DFT results

When LiMgF3 [C2/m] is calculated with r²SCAN0, the unit cell volume is 206.4 Å³ and the number of atoms in the cell is 20.
We ran HSE06 on MgZn6In [P-6m2] and found that its cell volume is 138.5 Å³ and its number of atoms in the cell is 8.
We ran PET-OMat-S (machine-learned potential) on CdHg4Se4Te [I-4m2] and found that its unit cell volume (20 atoms) is 636.4 Å³ and its volume per atom is 31.82 Å³.
We ran HSE06 on Mg4SnZnO6 [C2/m] and found that its conventional cell volume (Z = 2) is 254.1 Å³.
When ZnNiO2 [Pmmm] is calculated with rigid-ion Morse (force field), the volume of the unit cell is 36.50 Å³ and the number of formula units Z is 1.
When BaSrScAsO6 [F-43m] is calculated with LDA, the cell volume V is 479.5 Å³ and the number of atoms in the cell is 40.
When W4Sb(N2)(N3)23 [P1] is calculated with HSE06+D3, the cell volume (Z = 1) is 1121 Å³.
We ran optB86b-vdW on sulvanite copper niobium selenide and found that its unit cell volume (Z = 1) is 178.3 Å³.
When Yb2ScTaO6 [P21/c] is calculated with PBE, the unit cell volume is 249.8 Å³, the number of atoms in the cell is 20 and the volume per atom is 12.49 Å³.
We ran BEEF-vdW on Al3BP3Sb [Pmm2] and found that its volume of the conventional unit cell is 326.7 Å³ and its number of atoms in the cell is 16.
We ran LDA on KRb3Pt2H4 [P-4m2] and found that its unit cell volume is 233.3 Å³ and its number of formula units Z is 1.
When iron tetrapolyvanadate [P2/m] is calculated with r²SCAN+U, the cell volume V is 367.1 Å³, the number of formula units Z is 1 and the volume per atom is 19.32 Å³.
When LiCa3OsO6 [R-3c] is calculated with r²SCAN+rVV10, the conventional cell volume (hexagonal axes) is 788.0 Å³, the number of formula units Z is 6 and the volume per atom is 11.94 Å³.
We ran MACE-MPA-0 (machine-learned potential) on CoNi [P4/nmm] and found that its conventional cell volume (4 atoms) is 43.77 Å³.
When WSnTe4 [P3m1] is calculated with r²SCAN+rVV10, the volume of the unit cell is 176.4 Å³, the number of atoms in the cell is 6 and the volume per atom is 29.41 Å³.
When Cd4TeS3 [I-42m] is calculated with r²SCAN+rVV10, the unit-cell volume (16 atoms) is 434.7 Å³ and the volume per atom is 27.17 Å³.
We ran r2SCAN on cubic double perovskite Ba2LuBiO6 and found that its conventional cell volume (Z = 4) is 621.2 Å³ and its volume per atom is 15.53 Å³.
When diantimony trioxide [Fd-3m] is calculated with r²SCAN+rVV10, the volume of the unit cell is 1366 Å³ and the number of atoms in the cell is 80.
When PdAuCuSn2 [P3m1] is calculated with HSE06, the cell volume is 96.36 Å³ and the number of formula units Z is 1.
When Au3Cd5 [I4/mcm] is calculated with r2SCAN, the unit cell volume is 633.0 Å³ and the number of atoms in the cell is 32.
We ran r²SCAN+D4 on tsumoite (bismuth monotelluride) and found that its volume of the unit cell (Z = 6) is 423.7 Å³.
When In2Ga3P2As3 [Imm2] is calculated with PET-OMat-S (machine-learned potential), the conventional cell volume is 496.4 Å³ and the number of formula units Z is 2.
We ran HSEsol on BaTeO2 [C2/m] and found that its conventional cell volume (Z = 6) is 541.7 Å³.
When MgYAu2Zn2 [P-3m1] is calculated with r²SCAN+D3(BJ), the unit-cell volume (Z = 1) is 111.2 Å³ and the volume per atom is 18.53 Å³.